Computed values

When GdLu3O6 in R3, rhombohedral (temperature: 300) is calculated with Boltzmann equation in r2SCAN, the r2SCAN BTE mode-averaged phonon linewidth normalized by frequency at 300 K is 1.92 % and the coherence fraction κC/(κP + κC) at 300 K from r2SCAN BTE calculations is 2.58 %.

We ran Boltzmann equation in r2SCAN+rVV10 on Sc2GaS in Cmcm (temperature: 300, grain: 1) and found that its r2SCAN BTE mode-averaged phonon linewidth normalized by frequency at 300 K is 0.78 % and its coherence fraction κC/(κP + κC) at 300 K from r2SCAN BTE calculations is 1.30 %.

When Cs2K2OI2 in I4/mmm, tetragonal is calculated with Boltzmann equation in r2SCAN, the r2SCAN BTE mode-averaged phonon linewidth normalized by frequency at 300 K is 8.33 %.

When Bi2GeTe4 in R-3m, rhombohedral is calculated with Boltzmann equation in r2SCAN+rVV10, the r2SCAN BTE mode-averaged phonon linewidth normalized by frequency at 300 K is 8.67 %.

When Zn3CoS4 in I-42m (temperature: 300) is calculated with Boltzmann equation in r2SCAN, the r2SCAN BTE mode-averaged phonon linewidth normalized by frequency at 300 K is 1.63 % and the coherence fraction κC/(κP + κC) at 300 K from r2SCAN BTE calculations is 0.51 %.